Calculated properties

tetragonal yttrium ruthenium silicide (YRuSi3) (No. 107) / r²SCAN / plasma frequency ω_p: 4.45 eV / root-mean-square Fermi velocity: 5.95 ×10⁵ m/s / ρλ: 15.8 ×10⁻¹⁶ Ω m² / ω_p,min: 4.02 eV / largest principal value of ω_p: 5.21 eV / product of bulk resistivity and mean free path (ρ_0λ) along the optimal axis: 11.5 ×10⁻¹⁶ Ω m²
monoclinic barium silver zinc nitride (Ba2AgZnN) (No. 11) / r²SCAN+rVV10 / plasma frequency ω_p: 2.46 eV / root-mean-square Fermi velocity: 3.39 ×10⁵ m/s / ρλ: 31.0 ×10⁻¹⁶ Ω m² / ω_p,min: 1.48 eV / largest principal value of ω_p: 3.05 eV / product of bulk resistivity and mean free path (ρ_0λ) along the optimal axis: 24.4 ×10⁻¹⁶ Ω m²
rhombohedral Ca2Pd2Au15 intermetallic (No. 166) / r²SCAN / plasma frequency ω_p: 5.37 eV / root-mean-square Fermi velocity: 8.79 ×10⁵ m/s / ρλ: 15.7 ×10⁻¹⁶ Ω m² / ω_p,min: 4.97 eV / largest principal value of ω_p: 6.11 eV / product of bulk resistivity and mean free path (ρ_0λ) along the optimal axis: 12.3 ×10⁻¹⁶ Ω m²
Ba2AuInTe5 (Cmc21) / r²SCAN+rVV10 / plasma frequency ω_p: 0.86 eV / root-mean-square Fermi velocity: 2.40 ×10⁵ m/s / ρλ: 177 ×10⁻¹⁶ Ω m² / ω_p,min: 0.17 eV / largest principal value of ω_p: 1.40 eV / product of bulk resistivity and mean free path (ρ_0λ) along the optimal axis: 71.2 ×10⁻¹⁶ Ω m²
monoclinic Ba5Ga4 intermetallic (No. 12) / r²SCAN / plasma frequency ω_p: 2.27 eV / root-mean-square Fermi velocity: 3.68 ×10⁵ m/s / ρλ: 37.2 ×10⁻¹⁶ Ω m² / ω_p,min: 2.05 eV / largest principal value of ω_p: 2.64 eV / product of bulk resistivity and mean free path (ρ_0λ) along the optimal axis: 28.4 ×10⁻¹⁶ Ω m²
orthorhombic YSc2Pt2In3 intermetallic (No. 38) / r²SCAN / plasma frequency ω_p: 4.00 eV / root-mean-square Fermi velocity: 4.97 ×10⁵ m/s / ρλ: 16.4 ×10⁻¹⁶ Ω m² / ω_p,min: 2.99 eV / largest principal value of ω_p: 5.46 eV / product of bulk resistivity and mean free path (ρ_0λ) along the optimal axis: 9.45 ×10⁻¹⁶ Ω m²
monoclinic Pt3CuZn intermetallic (No. 15) / r²SCAN / plasma frequency ω_p: 5.42 eV / root-mean-square Fermi velocity: 6.29 ×10⁵ m/s / ρλ: 11.0 ×10⁻¹⁶ Ω m² / ω_p,min: 4.06 eV / largest principal value of ω_p: 6.47 eV / product of bulk resistivity and mean free path (ρ_0λ) along the optimal axis: 7.57 ×10⁻¹⁶ Ω m²
tetragonal strontium nickel germanide (SrNi4Ge6) (No. 121) / r²SCAN / plasma frequency ω_p: 3.61 eV / root-mean-square Fermi velocity: 4.17 ×10⁵ m/s / ρλ: 16.9 ×10⁻¹⁶ Ω m² / ω_p,min: 3.42 eV / largest principal value of ω_p: 3.70 eV / product of bulk resistivity and mean free path (ρ_0λ) along the optimal axis: 16.3 ×10⁻¹⁶ Ω m²
tetragonal Hf3Cu2Au intermetallic (No. 99) / r²SCAN / plasma frequency ω_p: 3.12 eV / root-mean-square Fermi velocity: 3.15 ×10⁵ m/s / ρλ: 17.8 ×10⁻¹⁶ Ω m² / ω_p,min: 2.45 eV / largest principal value of ω_p: 3.41 eV / product of bulk resistivity and mean free path (ρ_0λ) along the optimal axis: 15.7 ×10⁻¹⁶ Ω m²
monoclinic calcium lanthanum palladium silicide (CaLaPdSi2) (No. 12) / r²SCAN / plasma frequency ω_p: 2.65 eV / root-mean-square Fermi velocity: 3.60 ×10⁵ m/s / ρλ: 27.2 ×10⁻¹⁶ Ω m² / ω_p,min: 2.06 eV / largest principal value of ω_p: 3.23 eV / product of bulk resistivity and mean free path (ρ_0λ) along the optimal axis: 19.8 ×10⁻¹⁶ Ω m²
La2PdCu3 (Pmm2) / r²SCAN / plasma frequency ω_p: 4.46 eV / root-mean-square Fermi velocity: 4.78 ×10⁵ m/s / ρλ: 12.9 ×10⁻¹⁶ Ω m² / ω_p,min: 3.72 eV / largest principal value of ω_p: 4.83 eV / product of bulk resistivity and mean free path (ρ_0λ) along the optimal axis: 11.3 ×10⁻¹⁶ Ω m²
tetragonal calcium copper gallium silicide (Ca2Cu3Ga4Si) (No. 115) / r²SCAN / plasma frequency ω_p: 5.45 eV / root-mean-square Fermi velocity: 7.58 ×10⁵ m/s / ρλ: 13.1 ×10⁻¹⁶ Ω m² / ω_p,min: 4.22 eV / largest principal value of ω_p: 5.97 eV / product of bulk resistivity and mean free path (ρ_0λ) along the optimal axis: 11.0 ×10⁻¹⁶ Ω m²
C40 TaGe2 (No. 181) / r²SCAN / plasma frequency ω_p: 3.84 eV / root-mean-square Fermi velocity: 4.74 ×10⁵ m/s / ρλ: 17.4 ×10⁻¹⁶ Ω m² / ω_p,min: 3.82 eV / largest principal value of ω_p: 3.88 eV / product of bulk resistivity and mean free path (ρ_0λ) along the optimal axis: 16.4 ×10⁻¹⁶ Ω m²
hexagonal Hf3Cu4Sn2 intermetallic (No. 189) / r²SCAN / plasma frequency ω_p: 1.93 eV / root-mean-square Fermi velocity: 2.59 ×10⁵ m/s / ρλ: 38.1 ×10⁻¹⁶ Ω m² / ω_p,min: 1.79 eV / largest principal value of ω_p: 2.18 eV / product of bulk resistivity and mean free path (ρ_0λ) along the optimal axis: 30.1 ×10⁻¹⁶ Ω m²
tetragonal palladium indium sulfide (Pd7InS2) (No. 139) / r²SCAN / plasma frequency ω_p: 3.34 eV / root-mean-square Fermi velocity: 3.39 ×10⁵ m/s / ρλ: 16.1 ×10⁻¹⁶ Ω m² / ω_p,min: 3.02 eV / largest principal value of ω_p: 3.49 eV / product of bulk resistivity and mean free path (ρ_0λ) along the optimal axis: 14.2 ×10⁻¹⁶ Ω m²
orthorhombic LaCu4Ga intermetallic (No. 65) / r²SCAN / plasma frequency ω_p: 4.98 eV / root-mean-square Fermi velocity: 5.56 ×10⁵ m/s / ρλ: 11.8 ×10⁻¹⁶ Ω m² / ω_p,min: 4.24 eV / largest principal value of ω_p: 5.48 eV / product of bulk resistivity and mean free path (ρ_0λ) along the optimal axis: 10.1 ×10⁻¹⁶ Ω m²